CdMgZn2Te4 (space group Pmm2) by PBE => volume of the unit cell 258.8 Å³, number of formula units Z 1
Rb2FeF5 (space group P4/mmm) by r2SCAN+U => cell volume V (8 atoms) 153.0 Å³
MgHg2Te3 (space group Cm) by HSE06 => volume of the conventional unit cell 417.5 Å³, number of atoms in the cell 12
Ru2AlGe (space group P4/mmm) by LAK => unit cell volume 54.76 Å³, number of formula units Z 1, volume per atom 13.69 Å³